Ga3SbN2 (Cmc21, No. 36) / LDA / unit cell volume (24 atoms) 367.1 Å³
CsTlHgSe2 (P2/c, No. 13) / r²SCAN+rVV10 / volume of the conventional unit cell 337.5 Å³ / number of formula units Z 2
AuCu3-type LuGa3 / r2SCAN / unit cell volume (Z = 1) 72.63 Å³
PSOF7 (P1, No. 1) / r²SCAN+D4 / volume of the conventional unit cell 145.1 Å³ / number of formula units Z 1
YVFe11 (Imm2, No. 44) / r2SCAN / conventional cell volume 346.1 Å³ / number of formula units Z 2
Na2TlPuO6 (P21/c, No. 14) / r2SCAN / cell volume V 273.2 Å³ / number of atoms in the cell 20
Sc2GaN3 (I4/mmm) / PBE / unit cell volume 132.8 Å³ / number of atoms in the cell 12
Zn4S2SeTe (Fmm2, No. 42) / HSE06 / conventional cell volume (32 atoms) 730.9 Å³ / volume per atom 22.84 Å³